First-principles data

Formula & Space group & Theory & Result \\
\hline
VMoC & P21/c & DFT (r2SCAN) & unit cell volume (12 atoms) 139.4 Å³ \\
GaAlNP & Pm & DFT-PBEsol & volume of the conventional unit cell 121.9 Å³; number of formula units Z 2; volume per atom 15.24 Å³ \\
TlAlF4 & P4/mmm & DFT-PBEsol & cell volume 84.29 Å³; number of atoms in the cell 6 \\
Rb2PtGe2 & P-3m1 & DFT (r2SCAN) & volume of the conventional unit cell 210.1 Å³; number of formula units Z 1 \\
WP & I41md & DFT-PBEsol & volume of the conventional unit cell (Z = 4) 114.2 Å³ \\
wurtzite ZnTe & P63mc & MACE-MPA-0 (machine-learned potential) & unit cell volume 119.7 Å³; number of atoms in the cell 4 \\
PbSnHfZrO6 & F-43m & MACE-MPA-0 (machine-learned potential) & cell volume V 581.2 Å³; number of atoms in the cell 40 \\
YGaAl3N5 & Imm2 & DFT (r2SCAN) & conventional cell volume 238.9 Å³; number of formula units Z 2 \\
ZnSnO2 & Pmm2 & rev-vdW-DF2 & volume of the conventional unit cell (Z = 4) 270.9 Å³ \\
Al3SbTe6 & P-31c & r2SCAN+rVV10 & unit cell volume (20 atoms) 840.6 Å³; volume per atom 42.03 Å³ \\
Re3Pt12Cu & P4/mmm & PET-OMat-S (machine-learned potential) & unit cell volume (16 atoms) 244.6 Å³ \\
Ti3C2Si & P63/mmc & CHGNet 0.3.0 (machine-learned potential) & unit cell volume 144.4 Å³; number of formula units Z 2 \\
Cs2SnO3 & Cmcm & hybrid DFT (HSE06) & volume of the conventional unit cell 515.5 Å³; number of formula units Z 4; volume per atom 21.48 Å³ \\
Zr6MoPd & I4/mmm & DFT (r2SCAN) & volume of the unit cell (16 atoms) 332.3 Å³; volume per atom 20.77 Å³ \\
Cs2MgH4 & Pnma & DFT (r2SCAN) & unit-cell volume 653.2 Å³; number of atoms in the cell 28; volume per atom 23.33 Å³ \\
MgPb2Sn2Se5 & Imm2 & DFT-PBEsol & unit cell volume (20 atoms) 523.0 Å³ \\